We ran r2SCAN on Y2NbPt4Ge3 [P-4m2] and found that its mean Bader basin volume (Y) is 15.4 Å³, its mean Bader basin volume (Nb) is 14.6 Å³, its mean Bader basin volume (Pt) is 23.5 Å³ and its mean Bader basin volume (Ge) is 16.0 Å³.
We ran r2SCAN on wöhlerite (Ca4FNa2NbO17Si4Zr) and found that its mean Bader basin volume (Na) is 8.4 Å³, its mean Bader basin volume (Ca) is 12.0 Å³, its mean Bader basin volume (Zr) is 10.0 Å³, its mean Bader basin volume (Nb) is 9.3 Å³, its mean Bader basin volume (Si) is 2.8 Å³ and its mean Bader basin volume (O) is 16.0 Å³.
When C8H20N2O9 [C2/c] is calculated with r²SCAN+rVV10, the mean Bader basin volume (C) is 7.2 Å³, the mean Bader basin volume (H) is 4.5 Å³, the mean Bader basin volume (O) is 16.8 Å³ and the mean Bader basin volume (N) is 12.9 Å³.
We ran r²SCAN+rVV10 on Br2O11Te4Zr2 [P-1] and found that its mean Bader basin volume (Zr) is 9.9 Å³, its mean Bader basin volume (Te) is 18.9 Å³, its mean Bader basin volume (Br) is 35.2 Å³ and its mean Bader basin volume (O) is 15.0 Å³.
We ran r2SCAN on BaPt2ZnGa [I-4m2] and found that its mean Bader basin volume (Ba) is 24.2 Å³, its mean Bader basin volume (Pt) is 26.1 Å³, its mean Bader basin volume (Zn) is 14.0 Å³ and its mean Bader basin volume (Ga) is 15.1 Å³.
When BBaKO8P2 [Cc] is calculated with r2SCAN, the mean Bader basin volume (K) is 20.3 Å³, the mean Bader basin volume (Ba) is 25.6 Å³, the mean Bader basin volume (B) is 1.1 Å³, the mean Bader basin volume (P) is 2.9 Å³ and the mean Bader basin volume (O) is 16.5 Å³.
We ran r2SCAN on InPd4Pt [Cmmm] and found that its mean Bader basin volume (Pd) is 15.5 Å³, its mean Bader basin volume (Pt) is 18.1 Å³ and its mean Bader basin volume (In) is 13.7 Å³.
We ran r2SCAN on NpOs2 [Fd-3m] and found that its mean Bader basin volume (Np) is 18.1 Å³ and its mean Bader basin volume (Os) is 17.9 Å³.